First-principles data

The (112̄0) surface of Co₂Ni₃Pt₂ (R3̄m) (d_slab = 3.9 Å) was studied in r2SCAN, where its electron work function equals 4.81 eV. The (0 4 1) surface of IrSr₃ (Cmcm) was studied in r2SCAN+rVV10, where its electron work function equals 2.79 eV. Within r2SCAN, the (0 0 1) surface of BiCaFeLaO₆ (Pc) (top layer O, then CaLa) is found to have an electron work function of 2.67 eV. Within r2SCAN, the (10-10) surface of CaAl2Ge2 (P-3m1) (ending in Ca over AlGe) is found to have an electron work function of 2.75 eV. Within HISS, the (0 0 1) surface of C₃Ti₂W₂ (C2/m) (d_slab = 10.3 Å) is found to have an electron work function of 3.96 eV. Within HSE06, a (101̄0)-oriented slab of MgNY₃ (slab thickness ca. 8 Å, Miller indices {211} in the underlying cubic lattice, Lu substitution at the outermost Y positions) is found to have an electron work function of 2.94 eV. The (1 1 0) surface of Ag₃CoZn₄ (P4/mmm) (d_slab = 8.0 Å) was studied in r2SCAN, where its electron work function equals 4.39 eV. Within r2SCAN, the (1 1 0) surface of ordered Hg₀.₂Cd₀.₈O (I4/m) (top layer CdO, then CdO and CdO) is found to have an electron work function of 4.76 eV. Within SG4, a (112̄0)-oriented slab of AuNiSbSn (thickness t ≈ 10 Å (ordered-cell indices)) is found to have an electron work function of 4.44 eV. The (1 1 0) surface of Bi₄La₃Pt₃ (I4̄3d) (top layer 2 Bi, then LaPt) was studied in r2SCAN+rVV10, where its electron work function equals 4.37 eV. Within r2SCAN, the (0001) surface of Ta2CAs2 (P-3m1) is found to have an electron work function of 5.28 eV. Within SOGGA, a (100)-oriented slab of N₅Zr₄ (approx. thickness 11 Å, P instead of the outermost N) is found to have an electron work function of 4.30 eV. The (1 1 0) surface of Ag₃Al₇ (C2/m) (d_slab = 11.5 Å) was studied in HSEsol, where its electron work function equals 4.07 eV. Within r2SCAN, the (11-20) surface of Sr3BiO6 (R-3) (ending in O over Sr, O, Sr (out of SrO) and 2 O) is found to have an electron work function of 4.94 eV. Within PBEsol, the (0 0 1) surface of MnNNb (P4/nmm) is found to have an electron work function of 3.21 eV. The (1 1 0) surface of Cu₄ScSn (F4̄3m) was studied in r2SCAN, where its electron work function equals 4.24 eV. Within r2SCAN, the (1 1 2) surface of Fe₄NbSn₂Ti (P4/mmm) is found to have an electron work function of 4.49 eV. A 2D form of HfS₂Se₂Ta was studied in r2SCAN, where its electron work function equals 5.04 eV. Within r2SCAN, the (201) surface of Ca3Ga4Ge2 (C2/m) (ending in half a plane of Ca over Ga) is found to have an electron work function of 3.24 eV. Within HSEsol, the (1 1 0) surface of Fe₂MoPt₃ (P4/mmm) (d_slab = 3.8 Å) is found to have an electron work function of 4.98 eV. The (101) surface of γ''-NbNi3 (I4/mmm) (ending in Ni over Ni and Nb) was studied in r2SCAN, where its electron work function equals 4.56 eV. Within r2SCAN, the (1 1 1) surface of half-Heusler AuLiSb (top layer Li, then Sb) is found to have an electron work function of 3.78 eV. Within rev-vdW-DF2, the (0 0 1) surface of hafnium tritelluride (P2₁/m) is found to have an electron work function of 5.06 eV. The (0001) surface of omega-hafnium (top layer Hf, then 2 Hf) was studied in r2SCAN, where its electron work function equals 3.26 eV. Experimentally, Hf (P63/mmc) has a work function of 3.53 eV (Richardson plot, bulk metal, thermionic emission).